First-principles data

- intermetallic FePdNi in I4mm: HSE06 net magnetic moment μ 1.4 Bohr magnetons per atom
- rubidium cerium vanadium selenide Rb2Ce2VSe6 in C2/m: r2SCAN+rVV10 net magnetic moment μ 0.3 Bohr magnetons per atom
- intermetallic Ru4PtGa5 in P4/mmm: r2SCAN net magnetic moment μ 0.0 Bohr magnetons per atom
- cobalt titanium germanide Co2TiGe in F-43m: r2SCAN net magnetic moment μ 0.0 Bohr magnetons per atom; vs experimental value: Co2TiGe (phase not stated): saturation moment per atom = 0.485 μB (5 K, SQUID magnetometry)